{"compound": "Ag2IrF7", "space_group": "C2/c", "method": "r2SCAN", "hole effective mass at 9 degrees from the crystallographic c direction [m_e]": 4.1, "effective hole mass parallel to b [m_e]": 6.0, "hole mass 9° off the bc-plane normal [m_e]": 12}
{"compound": "Hg2CdSe2S", "space_group": "Cmc2_1", "method": "r²SCAN + SOC", "remark": "The undoped crystal's own electrons and holes change the coefficient by 10 μV/K or more up to 10¹⁹ per cm³ at 300 K, up to 10¹⁹ at 600 K and up to 10²⁰ at 900 K, and the second set's often at heavier doping and lower temperature too. Those values, of which some even have their sign reversed, hang on the gap, and on giving electrons and holes the same relaxation time. r2SCAN usually makes a gap too narrow. HSE06 gives these bands a gap of 0.54 eV", "S (undoped, 300 K) [μV/K]": -136, "S (undoped, 600 K) [μV/K]": -106, "S (undoped, 900 K) [μV/K]": -95}